r²SCAN run on Be2LaSi2Th (P-3m1, #164) finished: net magnetic moment = 0.00 μB/formula unit
r²SCAN run on β-Li3PS4 finished: net magnetic moment = 0.00 μB/formula unit